DFT results

hexagonal GeSb4Te7 (space group P-3m1), 121Sb Mössbauer spectrum by r2SCAN+rVV10 → ⟨δ⟩ relative to InSb -6.07 mm/s
T2-W$_5$SiB$_2$ by DFT-r2SCAN → shear modulus μ 164 GPa, E 421 GPa, Poisson's coefficient ν 0.28, density 16 g/cc, bulk modulus −V(∂P/∂V) 323 GPa, A^U 0.18
MnF$_3$ (space group C2/c), ferromagnetic alignment by vdW-DF-cx+U (remark: doubtful: it relaxed to a cell whose proportions differ from the given one's by over 8%) → net magnetic moment μ 1.00 μB/atom
Rb$_2$TlScF$_6$ (space group R-3) by DFT-r2SCAN → convex hull distance ΔE$_{hull}$ 17 meV/atom, cohesive energy (E$_{coh}$) 4.60 eV atom⁻¹, density 4.60 g/cc, formation energy per atom including spin-orbit coupling -3.298 eV atom⁻¹